At the r2SCAN level, La3BeVS7 (P63) shows a magnetisation of 0.087 T.
According to rVV10, Pd3TeS3Se2 (No. 8) has a bulk modulus of 63 GPa.
At the r²SCAN+rVV10 with HSE06 band edges level, Ga on Ge's site in β-GeS2 (P21/c) (site 4e at 0.17 0.69 0.78) shows a zero phonon line (electron capture at charge 0) of 2.45 eV, a relaxation energy (electron capture at charge 0) of 0.56 eV, a mean phonon energy (electron capture at charge 0) of 30 meV, a lower bound on the Huang Rhys factor (electron capture at charge 0) of 18.3, a classical barrier to nonradiative capture (electron capture at charge 0) of 1.61 eV and an emission peak if radiative (electron capture at charge 0) of 1.89 eV.
At the r²SCAN with hybrid band edges level, an a-Ti0.9Al0.1O1.95 gate dielectric on Ge (remark: a learned potential made the glass; this method failed its lab check) shows an electron barrier of 1.096 eV and a hole barrier of 3.04 eV.
At the r2SCAN level, Pt2SrS4 (No. 11) shows a computed band gap of 1.33 eV.
According to r²SCAN+rVV10, CaCuVTe3 (P21/m) has a mean Bader basin volume (Ca) of 14.7 Å³, a mean Bader basin volume (Cu) of 14.4 Å³, a mean Bader basin volume (V) of 12.3 Å³ and a mean Bader basin volume (Te) of 36.4 Å³.
According to PBEsol, CaBe2Ge2-type Pd2SrSb2(100) (11.6 Å thin film) has a work function of 4.03 eV.
According to PBEsol, CdMgO2 (No. 166) has a computed band gap of 1.42 eV.
At the r²SCAN+rVV10 level, EuSrI2F2 (No. 99) shows an electrons per atom (filled shells, F 2p) of 5.7 and a band centre from the valence band top (filled shells, F 2p) of -7.49 eV.
At the r2SCAN level, α-CuI2O6 (300 K) shows a frequency below which heat is carried in 100 nm grains (50%) of 43 cm-1 and a frequency below which heat is carried in 100 nm grains (90%) of 141 cm-1.
According to r2SCAN, Y4Ag3 (I4/mmm) has a states at the Fermi level of 0.68 per eV per atom.
According to PET-OMat-S (machine-learned potential), Al2PdNiTc2Ti2 (No. 115) (superlattice with a 1 + 1 repeat) has a formation energy of -0.59 eV/atom.
At the r2SCAN level, CuMnLaP2 (No. 119) shows a quadrupole coupling size (Mn) of 7.08 MHz, a highest NQR line (Mn) of 2.12 MHz, a field gradient Vzz (Cu) of 1.08 ×10²¹ V/m², a field gradient's asymmetry (Cu) of 0.05, a quadrupole coupling size (Cu) of 5.76 MHz and a highest NQR line (Cu) of 2.88 MHz.
According to r2SCAN, Zn4HfY (No. 47) (remark: metallic, and in good metals electrons carry most of the heat) has a bulk over shear modulus of 1.61, a longitudinal sound speed of 4.62 km/s, a transverse sound speed of 2.70 km/s, a mean sound speed of 2.99 km/s, a Debye temperature of 340 K and a minimum lattice thermal conductivity of 0.81 W/(m K).
At the r2SCAN level, In4IrNiBa2 (No. 38) shows a resistivity times mean free path along worst axis of 23.7 ×10⁻¹⁶ Ω m².
According to a learned potential, a-As39Se30.2Te21.8Ga9 has a density of 4.793 g/cm³, a number density of 33.112 atoms/nm³ and a mean coordination of 2.652.